DFT results

Crystal, Symmetry, Theory, Result
weberite-type La3NbO7, "Pnma, orthorhombic", DFT-r2SCAN, elastic constant (C11) 224 GPa; elastic constant (C12) 114 GPa; elastic constant (C13) 57.4 GPa; elastic constant (C22) 244 GPa; elastic constant (C23) 81.3 GPa; elastic constant (C33) 118 GPa
BaGeS2, "Pmc2_1, orthorhombic", r²SCAN+rVV10, elastic constant (C44) 23.0 GPa; elastic constant (C55) 31.8 GPa; elastic constant (C66) 36.8 GPa